DFT results

compound  space group  functional  unit cell volume [Å³]  number of formula units Z
SnSi3Ge4  Amm2, No. 38  DFT (PBE)  381.2  2